First-principles data

At the r²SCAN+rVV10 level, HfVSe4 [C2/m] shows an energy above hull of 61 meV/atom, a cohesive energy of 4.88 eV/atom, a states at Fermi level of 0.25 per eV per atom, an unenhanced Sommerfeld coefficient of 3.48 mJ/(mol K²), a density of 6.43 g/cm³ and a formation energy with spin-orbit coupling of -1.144 eV/atom.
At the r²SCAN+rVV10 level, Bi₄Au₂Pd [R-3m] shows an energy above hull of 51 meV/atom, a cohesive energy of 3.23 eV/atom, a states at Fermi level of 0.44 per eV per atom, an unenhanced Sommerfeld coefficient of 7.21 mJ/(mol K²), a density of 12.35 g/cm³ and a formation energy with spin-orbit coupling of -0.010 eV/atom.
According to PBEsol+DMFT, WPd4 [I4/m] has an electronic heat capacity coefficient γ of 9.745 mJ/(mol K²).
According to PET-OMAD-S (machine-learned potential), MoTiNb₂ [F-43m] has a lowest optical phonon at the zone centre (negative if imaginary) of 131.7 cm⁻¹, a mean linear thermal expansion coefficient at 300 K of 8.360 10⁻⁶/K, a mean Grüneisen parameter at 300 K of 1.616, a heat capacity at constant pressure at 300 K of 95.96 J/(mol K) and an entropy at 298.15 K of 137.16 J/(mol K).
At the r²SCAN+rVV10 level, HfZrON glass (23.4 at.% Hf, 11.5 at.% Zr, 56 at.% O and 9.1 at.% N) (remark: a learned potential made the glass) shows a vibrational entropy at 300 K of 2.39 k_B per atom and a zero-point energy of 67.8 meV/atom.
According to DFT-r2SCAN, AuCo₂Se₄ [Fd-3m] has an energy above hull of 22 meV/atom, a cohesive energy of 3.55 eV/atom, a states at Fermi level of 0.40 per eV per atom, an unenhanced Sommerfeld coefficient of 6.65 mJ/(mol K²), a density of 7.92 g/cm³ and a formation energy with spin-orbit coupling of -0.274 eV/atom.
At the r²SCAN+rVV10 level, PaSc₃Cs₄Se₈ [R-3m] shows an energy above hull of 13 meV/atom, a cohesive energy of 4.54 eV/atom, a states at Fermi level of 0.49 per eV per atom, an unenhanced Sommerfeld coefficient of 18.6 mJ/(mol K²), a density of 5.34 g/cm³ and a formation energy with spin-orbit coupling of -1.777 eV/atom.
According to DFT-r2SCAN, ErPt3Al5 [Pnma] (remark: 4f levels left out) has an energy above hull of 0.0 meV/atom, a states at Fermi level of 0.30 per eV per atom, an unenhanced Sommerfeld coefficient of 6.30 mJ/(mol K²), a density of 9.71 g/cm³ and a formation energy with spin-orbit coupling of -1.079 eV/atom.
At the PBEsol+DMFT level, Fe2YO [Imma] (-1% uniaxial strain along [010]) (remark: doubtful: the result may have an error that comes from the set-up or the analysis) shows an electronic heat capacity coefficient γ of 23.120 mJ/(mol K²).
At the DFT-r2SCAN level, Al₉Hf₂Li [P4/mmm] shows an energy above hull of 18 meV/atom, a cohesive energy of 4.19 eV/atom, a states at Fermi level of 0.38 per eV per atom, an unenhanced Sommerfeld coefficient of 10.8 mJ/(mol K²), a density of 5.09 g/cm³ and a formation energy with spin-orbit coupling of -0.306 eV/atom.
According to DFT-r2SCAN, V3W2Ru [P4/mmm] has an energy above hull of 36 meV/atom, a cohesive energy of 6.25 eV/atom, a states at Fermi level of 0.53 per eV per atom, an unenhanced Sommerfeld coefficient of 7.44 mJ/(mol K²), a density of 12.21 g/cm³ and a formation energy with spin-orbit coupling of -0.201 eV/atom.
At the PBEsol+DMFT level, MnIr5 [Cmmm] shows an electronic heat capacity coefficient γ of 28.044 mJ/(mol K²).
At the DFT-r2SCAN level, SrMgSbF [P4/nmm] shows a vibrational entropy (50 K) of 16.0 J/(mol K), a vibrational entropy (100 K) of 48.4 J/(mol K), a vibrational entropy (200 K) of 101.2 J/(mol K), a vibrational entropy (298 K) of 137.6 J/(mol K), a vibrational entropy (600 K) of 204.8 J/(mol K) and a vibrational entropy (1000 K) of 255.6 J/(mol K).
At the r²SCAN+U level, Cr₂GaO₆ [P4₂/mnm] shows an energy above hull of 89 meV/atom, a states at Fermi level of 0.31 per eV per atom, an unenhanced Sommerfeld coefficient of 6.48 mJ/(mol K²) and a density of 5.19 g/cm³.
According to DFT-r2SCAN, Nb₃O₇F [Cm] has a vibrational entropy (50 K) of 9 J/(mol K), a vibrational entropy (100 K) of 43 J/(mol K), a vibrational entropy (200 K) of 128 J/(mol K), a vibrational entropy (298 K) of 201 J/(mol K), a vibrational entropy (600 K) of 363 J/(mol K) and a vibrational entropy (1000 K) of 496 J/(mol K).
At the harmonic phonons (r²SCAN+U, with PBEsol+U's Born charges) level, Ni(BrO3)2 [P21] shows a ratio of the lowest phonon gap's upper edge to its lower (1 if there is no gap) by r2SCAN+U of 1.18, a zero-point energy by r2SCAN+U of 66.2 meV per atom, a vibrational entropy at 298 K by r2SCAN+U of 200.7 J/(mol K) and a harmonic heat capacity at 298 K by r2SCAN+U of 171.0 J/(mol K).
According to DFT-r2SCAN, TiPdAgAl [F-43m] has an energy above hull of 85 meV/atom, a cohesive energy of 4.25 eV/atom, a states at Fermi level of 0.48 per eV per atom, an unenhanced Sommerfeld coefficient of 4.56 mJ/(mol K²) and a density of 7.68 g/cm³.
According to DFT-r2SCAN, CuNi₄La₂P₃ [P-4m2] has an energy above hull of 51 meV/atom, a cohesive energy of 4.96 eV/atom, a states at Fermi level of 0.48 per eV per atom, an unenhanced Sommerfeld coefficient of 11.3 mJ/(mol K²) and a density of 7.23 g/cm³.
At the DFT-r2SCAN level, SnNi₅Sc₆ [Cmmm] shows an energy above hull of 79 meV/atom, a cohesive energy of 4.68 eV/atom, a states at Fermi level of 0.69 per eV per atom, an unenhanced Sommerfeld coefficient of 19.6 mJ/(mol K²), a density of 5.63 g/cm³ and a formation energy with spin-orbit coupling of -0.454 eV/atom.
According to DFT-r2SCAN, AlCaGe [P-6m2] has an energy above hull of 42 meV/atom, a cohesive energy of 3.71 eV/atom, a states at Fermi level of 0.33 per eV per atom, an unenhanced Sommerfeld coefficient of 2.31 mJ/(mol K²) and a density of 3.39 g/cm³.
According to r²SCAN+U, Cr2P3O10 [P21/m] has an energy above hull of 62 meV/atom, a states at Fermi level of 0.18 per eV per atom, an unenhanced Sommerfeld coefficient of 6.3 mJ/(mol K²) and a density of 3.43 g/cm³.
According to DFT-r2SCAN, Sn₃Rh₄NiLa₂ [P-4m2] has an energy above hull of 77 meV/atom, a cohesive energy of 5.07 eV/atom, a states at Fermi level of 0.62 per eV per atom, an unenhanced Sommerfeld coefficient of 14.6 mJ/(mol K²), a density of 8.84 g/cm³ and a formation energy with spin-orbit coupling of -0.661 eV/atom.
According to r²SCAN+U, TiAlO₃ [P1] has a vibrational entropy (50 K) of 1.0 J/(mol K), a vibrational entropy (100 K) of 8.5 J/(mol K), a vibrational entropy (200 K) of 36.0 J/(mol K), a vibrational entropy (298 K) of 66.0 J/(mol K), a vibrational entropy (600 K) of 137.5 J/(mol K) and a vibrational entropy (1000 K) of 197.5 J/(mol K).
According to DFT-r2SCAN, LaCuAl [P21/c] has an energy above hull of 17 meV/atom, a cohesive energy of 4.18 eV/atom, a states at Fermi level of 0.74 per eV per atom, an unenhanced Sommerfeld coefficient of 5.22 mJ/(mol K²) and a density of 5.77 g/cm³.
At the PBEsol+DMFT level, the (001) surface plane of V₂Ti₃N₄ [C2/m] (6.2 Å film) shows an electronic heat capacity coefficient γ of 37.755 mJ/(mol K²).
According to DFT-r2SCAN, colusite Cu₁₃Ge₃WS₁₆ has a vibrational entropy (50 K) of 112 J/(mol K), a vibrational entropy (100 K) of 333 J/(mol K), a vibrational entropy (200 K) of 723 J/(mol K), a vibrational entropy (298 K) of 1006 J/(mol K), a vibrational entropy (600 K) of 1551 J/(mol K) and a vibrational entropy (1000 K) of 1964 J/(mol K).
At the r²SCAN+U level, Ni₄CaO₈ [R-3m] shows an isochoric heat capacity (50 K) of 18 J/(mol K), an isochoric heat capacity (100 K) of 62 J/(mol K), an isochoric heat capacity (200 K) of 161 J/(mol K), an isochoric heat capacity (298 K) of 226 J/(mol K), an isochoric heat capacity (600 K) of 294 J/(mol K) and an isochoric heat capacity (1000 K) of 313 J/(mol K).
According to DFT-r2SCAN, Zn₂GeSe₄ [I-42m] has an isochoric heat capacity (50 K) of 59.5 J/(mol K), an isochoric heat capacity (100 K) of 114.8 J/(mol K), an isochoric heat capacity (200 K) of 154.7 J/(mol K), an isochoric heat capacity (298 K) of 165.2 J/(mol K), an isochoric heat capacity (600 K) of 172.2 J/(mol K) and an isochoric heat capacity (1000 K) of 173.6 J/(mol K).
According to PBEsol+DMFT, ordered Zr₀.₅Ti₀.₅Zn₂ [F-43m] (+2.25% biaxial strain in the (001) plane, other dimensions held) has an electronic heat capacity coefficient γ of 20.073 mJ/(mol K²).
At the r²SCAN+rVV10 level, C₁₄H₁₀HgN₆S₂ [C2/c] shows a vibrational entropy (50 K) of 82 J/(mol K), a vibrational entropy (100 K) of 182 J/(mol K), a vibrational entropy (200 K) of 337 J/(mol K), a vibrational entropy (298 K) of 462 J/(mol K), a vibrational entropy (600 K) of 779 J/(mol K) and a vibrational entropy (1000 K) of 1092 J/(mol K).
At the r²SCAN+rVV10 level, IrAsTe4 [P2/m] shows an energy above hull of 99 meV/atom, a cohesive energy of 3.60 eV/atom, a states at Fermi level of 0.44 per eV per atom, an unenhanced Sommerfeld coefficient of 6.24 mJ/(mol K²), a density of 8.36 g/cm³ and a formation energy with spin-orbit coupling of -0.152 eV/atom.
At the r²SCAN+U level, Cr₃Sr₂O₈ [P-1] shows an isochoric heat capacity (50 K) of 31 J/(mol K), an isochoric heat capacity (100 K) of 91 J/(mol K), an isochoric heat capacity (200 K) of 190 J/(mol K), an isochoric heat capacity (298 K) of 244 J/(mol K), an isochoric heat capacity (600 K) of 300 J/(mol K) and an isochoric heat capacity (1000 K) of 315 J/(mol K).